When Nb6MnIn (space group Pm-3, No. 200) is calculated with r2SCAN, the bare plasma frequency ωpl is 2.99 eV, the rms Fermi velocity ⟨v_F²⟩^(1/2) is 3.31 ×10⁵ m/s, the ρλ is 20.0 ×10⁻¹⁶ Ω m² and the current spin polarisation P is 45 %.